Computed values

inverse Heusler GaNiCo2 was studied in HSEsol (remark: another spin order may be lower), where its total magnetic moment equals 3.41 μB per formula unit.
GaZn2CuS4 [I-4] was studied in hybrid DFT (HSE06), where its total spin moment equals 0.00 μB per formula unit.
Rh3InBi2 [P6/mmm] was studied in r2SCAN+rVV10, where its net moment per formula unit equals 0.00 μB.
lithium aluminum hexafluoride [C2/m] was studied in DFT (r2SCAN), where its net magnetic moment equals 0.00 μB/formula unit.
cesium strontium trifluoride [R-3] was studied in DFT (r2SCAN), where its net magnetic moment equals 0.00 μB/formula unit.
Within DFT (r2SCAN), UGd2O4N [R3m] (remark: the magnetic order is undecided) is found to have a total magnetic moment of 0.00 μB/formula unit.
Ca2Rb3H6 [I4/mmm] was studied in DFT (PBE), where its magnetic moment equals 0.90 μB/formula unit.
Ni3PtBe4 [Im-3m] was studied in DFT (r2SCAN) (remark: the magnetic order is undecided), where its total spin moment equals 0.3 μB/formula unit.
Within DFT (PBEsol), CoMgO2 [Cm] (remark: not the ground state) is found to have a total spin moment of 3.00 μB per formula unit.
Within r2SCAN+rVV10, Bi2RuO5 [C2/c] is found to have a magnetic moment of 0.00 μB/formula unit.
VSnNb2S8 [Pmm2] was studied in r2SCAN-L (remark: doubtful; another spin order may be lower), where its magnetic moment equals 2.42 μB per formula unit.
tetragonal AuCsBr3 perovskite was studied in r2SCAN+rVV10, where its net moment per formula unit equals 0.00 μB.
Within r2SCAN+U, CoCaO2 [Fd-3m] is found to have a total magnetic moment per formula unit of 3.0 μB.
NiCo2Fe6Y3 [R-3m] was studied in DFT (r2SCAN), where its magnetic moment per formula unit equals 17.60 μB.
SmB3O6 [C2/c] was studied in DFT (PBEsol) (remark: other calculations of this phase find no net moment), where its total spin moment equals 5.0 μB/formula unit.
CdIBr [P-3m1] was studied in r2SCAN+rVV10, where its magnetic moment equals 0.00 μB/formula unit.
Within rev-vdW-DF2, Sn2SeBr2 [R-3m] is found to have a magnetic moment per formula unit of 0.00 μB.
Within r2SCAN+rVV10, AgRu2Mg3 [P4/mmm] (remark: another spin order may be lower) is found to have a magnetic moment of 1.87 μB per formula unit.
Co2Fe3 [I4/mmm] was studied in DFT (PBEsol), where its total spin moment per formula unit equals 11.32 μB.
Within HSEsol, VGaCu4O8 [I-4m2] (remark: another spin order may be lower) is found to have a total spin moment of 4.00 μB/formula unit.
Within r2SCAN+U, MoAg2O5 [I4_1/a] is found to have a magnetic moment of 0.00 μB/formula unit.
Within hybrid DFT (HSE06), Hf2ZnO5 [Cmcm] is found to have a magnetic moment of 0.00 μB/formula unit.
AlCo2P [P4/mmm] was studied in DFT (r2SCAN), where its total magnetic moment equals 0.00 μB per formula unit.
NiFe2Ru [P4/mmm] was studied in AM05 (remark: another spin order may be lower), where its total spin moment per formula unit equals 6.73 μB.
cesium scandium double molybdate [P-3m1] was studied in hybrid DFT (HSE06), where its total magnetic moment equals 0.00 μB/formula unit.
BeRu2Re3 [P-62m] was studied in DFT (r2SCAN), where its magnetic moment equals 0.00 μB per formula unit.
W2EuTlO8 [C2/c] was studied in DFT (r2SCAN), where its magnetic moment equals 6.0 μB per formula unit.
Within DFT (PBEsol), Ti5MoCu4 [P4/mmm] (remark: another spin order may be lower) is found to have a magnetic moment of 2.28 μB per formula unit.
Within optB86b-vdW, Ni3Co4Fe3 [P3m1] (remark: another spin order may be lower) is found to have a magnetic moment per formula unit of 15.91 μB.
Within PBEsol+SOC, tricobalt nitride [P6_322] (remark: other calculations of this phase find no net moment) is found to have a magnetic moment of 2.48 μB/formula unit.
Co7Cu2Ag [Amm2] was studied in optPBE-vdW (remark: another spin order may be lower), where its net moment per formula unit equals 11.11 μB.
Within DFT (r2SCAN), Ni7Fe [P-6m2] is found to have a total spin moment of 8.17 μB per formula unit.